DFT results

Crystal & Space group & Functional & Result \\
\hline
orthorhombic Y3Ga2Al3 & Cmcm & r2SCAN meta-GGA & energy above the convex hull 54 meV/atom; cohesive energy (E_coh) 4.21 eV atom⁻¹; DOS at EF 0.46 per eV per atom; bare linear specific-heat coefficient γb 8.64 mJ/(mol K²); density 4.69 g/cm^3 \\
tetragonal Ba2In4Ga3Bi & P-4m2 & r2SCAN meta-GGA & energy above the convex hull 80 meV/atom; cohesive energy (E_coh) 2.89 eV atom⁻¹; DOS at EF 0.32 per eV per atom; bare linear specific-heat coefficient γb 7.5 mJ/(mol K²); density 6.70 g/cm^3; formation energy per atom including spin-orbit coupling -0.437 eV atom⁻¹ \\